{"formula": "VScO4", "sg": "Cmcm", "case": "interstitial vanadium, at the chemical potential limit most favorable to the defect", "xc": "r2SCAN with HSE06 band edges", "midgap formation energy [eV]": 0.20}
{"formula": "AlMgYSe4", "sg": "Imma", "case": "nitrogen incorporated on the selenium sublattice, Wyckoff position 8h (0, 0.01, 0.75), at the chemical potential limit most favourable to the defect", "xc": "r2SCAN+rVV10 with HSE06 band edges", "remark": "further charges may be stable", "midgap formation energy [eV]": 2.75}
{"formula": "Ta7BiO19", "sg": "P-6c2", "case": "missing oxygen atom, 4h site at (1/3, 2/3, 0.17), under growth conditions most favorable to the defect", "xc": "r2SCAN with HSE06 band edges", "remark": "further charges may be stable", "midgap formation energy [eV]": 0.07}
{"formula": "Cd3MgTe4", "sg": "I-42m", "case": "missing tellurium atom, at the chemical potential limit most favorable to the defect", "xc": "r2SCAN+rVV10 with HSE06 band edges", "midgap formation energy [eV]": 1.91}
{"formula": "Mg4TeSe2S", "sg": "P-4m2", "case": "nickel incorporated on the magnesium sublattice, Wyckoff position 2g (0, 0.5, 0.15), chemical potential limit giving the lowest defect formation energy", "xc": "r2SCAN+rVV10 with HSE06 band edges", "midgap formation energy [eV]": 1.01}
{"formula": "cubic Na2S", "case": "oxygen incorporated on the sulfur sublattice, at the chemical potential limit most favorable to the defect", "xc": "r2SCAN with HSE06 band edges", "midgap formation energy [eV]": 0.62}
{"formula": "Cu2Al2Se3S", "sg": "C2", "case": "S vacancy, in the growth that favours it most", "xc": "r2SCAN with HSE06 band edges", "midgap formation energy [eV]": 2.09}
{"formula": "HgAg2I4", "sg": "P-42m", "case": "mercury-on-silver antisite defect, μi fixed by the host's decomposition phases", "xc": "r2SCAN+rVV10 with HSE06 band edges", "remark": "further charges may be stable", "midgap formation energy [eV]": 0.29}
{"formula": "Cu2BiLaO2Se2", "sg": "P4mm", "case": "hydrogen interstitial, at the chemical potential limit most favorable to the defect", "xc": "r2SCAN with HSE06 band edges", "midgap formation energy [eV]": 1.16}
{"formula": "Mg2GaSbN4", "sg": "Pmn21", "case": "Mg on Ga's site, in equilibrium with the phases into which the crystal would decompose", "xc": "r2SCAN with HSE06 band edges", "remark": "further charges may be stable", "midgap formation energy [eV]": 0.83}
{"formula": "Ba3Sc4O9", "sg": "R-3m", "case": "N on O's site, site 18h at 0.16 0.84 0.78, in the growth that favours it most", "xc": "r2SCAN with HSE06 band edges", "midgap formation energy [eV]": 1.58}
{"formula": "GaAs", "case": "nitrogen incorporated on the arsenic sublattice, at the chemical potential limit most favorable to the defect", "xc": "r2SCAN with HSE06 band edges", "midgap formation energy [eV]": 1.68}
{"formula": "Gd2S3-type Y2O3", "sg": "Pnma", "case": "chlorine incorporated on the oxygen sublattice, 4c site at fractional coordinates (0.03, 0.25, 0.39), growth optimized for forming this defect", "xc": "r2SCAN with HSE06 band edges", "midgap formation energy [eV]": 0.45}
{"formula": "ZnSr2P2", "sg": "Ibam", "case": "oxygen incorporated on the phosphorus sublattice, at the chemical potential limit most favorable to the defect", "xc": "r2SCAN+rVV10 with HSE06 band edges", "midgap formation energy [eV]": 1.85}
{"formula": "SnCd2SiP4", "sg": "I-4", "case": "silicon-on-tin antisite defect, at the chemical potential limit most favorable to the defect", "xc": "r2SCAN with HSE06 band edges", "midgap formation energy [eV]": 0.18}
{"formula": "WSr3O6", "sg": "R-3", "case": "nitrogen incorporated on the oxygen sublattice, Wyckoff position 18f (0.03, 0.17, 0.9), at the chemical potential limit most favorable to the defect", "xc": "r2SCAN with HSE06 band edges", "remark": "further charges may be stable", "midgap formation energy [eV]": 1.92}
{"formula": "MgBa2As2", "sg": "Cmc2_1", "case": "hydrogen interstitial, at the chemical potential limit most favorable to the defect", "xc": "r2SCAN+rVV10 with HSE06 band edges", "midgap formation energy [eV]": 1.16}
{"formula": "2H-SnS2", "case": "hydrogen interstitial, at the chemical potential limit most favorable to the defect", "xc": "r2SCAN+rVV10 with HSE06 band edges", "remark": "further charges may be stable", "midgap formation energy [eV]": 0.64}
{"formula": "BeAs2", "sg": "C2/c", "case": "phosphorus incorporated on the arsenic sublattice, Wyckoff position 8f (0.17, 0.06, 0.93), at the chemical potential limit most favorable to the defect", "xc": "r2SCAN with HSE06 band edges", "midgap formation energy [eV]": 0.04}
{"formula": "Hf2ON2", "sg": "P1", "case": "aluminum incorporated on the hafnium sublattice, lattice site 1a (0.3 0.04 0.75), growth environment most favourable for its incorporation", "xc": "r2SCAN with HSE06 band edges", "remark": "further charges may be stable", "midgap formation energy [eV]": 2.25}
{"formula": "In2BaO4", "sg": "P2_1/c", "case": "fluorine incorporated on the oxygen sublattice, at (0.09, 0.69, 0.45), Wyckoff 4e, for the growth condition that minimizes the defect's E_f", "xc": "r2SCAN with HSE06 band edges", "remark": "further charges may be stable", "midgap formation energy [eV]": -0.61}
{"formula": "Mg2HgCdSe4", "sg": "I-42m", "case": "Cd on Hg's site, in the growth that favours it most", "xc": "r2SCAN+rVV10 with HSE06 band edges", "midgap formation energy [eV]": -0.09}
{"formula": "HgMg2Se3", "sg": "Cc", "case": "missing selenium atom, lattice site 4a (0.37 0.09 0.12), growth environment most favourable for its incorporation", "xc": "r2SCAN+rVV10 with HSE06 band edges", "midgap formation energy [eV]": 1.93}
{"formula": "In3AgP2Te2", "sg": "P-4m2", "case": "missing tellurium atom, at the chemical potential limit most favorable to the defect", "xc": "r2SCAN+rVV10 with HSE06 band edges", "midgap formation energy [eV]": 1.18}
{"formula": "SnCdCu2Se2S2", "sg": "C2", "case": "nitrogen incorporated on the sulfur sublattice, at the chemical potential limit most favorable to the defect", "xc": "r2SCAN with HSE06 band edges", "midgap formation energy [eV]": 2.94}
{"formula": "BiTaO4", "sg": "Pnna", "case": "Cl on O's site, site 8e at 0.14 0.7 0.01, in the growth that favours it most", "xc": "r2SCAN with HSE06 band edges", "remark": "further charges may be stable", "midgap formation energy [eV]": 1.03}
{"formula": "MgCd3O4", "sg": "Pmmm", "case": "In on Cd's site, site 2t at 0.5 0.5 0.24, in the growth that favours it most", "xc": "r2SCAN with HSE06 band edges", "remark": "further charges may be stable; Its formation energy is below zero at every Fermi level, so either the crystal takes up this defect in bulk, or a competing phase that would limit it isn't listed", "midgap formation energy [eV]": -1.47}
{"formula": "La2GeI2", "sg": "R-3m", "case": "zirconium incorporated on the lanthanum sublattice, at the chemical potential limit most favorable to the defect", "xc": "r2SCAN+rVV10 with HSE06 band edges", "midgap formation energy [eV]": 0.72}
{"formula": "RuVAs", "sg": "F-43m", "case": "silicon incorporated on the arsenic sublattice, at the chemical potential limit most favorable to the defect", "xc": "r2SCAN with HSE06 band edges", "midgap formation energy [eV]": 1.23}
{"formula": "CuSbS3", "sg": "R-3", "case": "silicon incorporated on the antimony sublattice, at the chemical potential limit most favorable to the defect", "xc": "r2SCAN+rVV10 with HSE06 band edges", "remark": "further charges may be stable", "midgap formation energy [eV]": 1.32}
{"formula": "Bi2SrO6", "sg": "P-31m", "case": "strontium-on-bismuth antisite defect, μi fixed by the host's decomposition phases", "xc": "r2SCAN with HSE06 band edges", "remark": "further charges may be stable", "midgap formation energy [eV]": 3.64}
{"formula": "GaBi25O39", "sg": "P1", "case": "chlorine incorporated on the oxygen sublattice, lattice site 1a (0.16 1.0 0.71), growth environment most favourable for its incorporation", "xc": "r2SCAN with HSE06 band edges", "midgap formation energy [eV]": 1.01}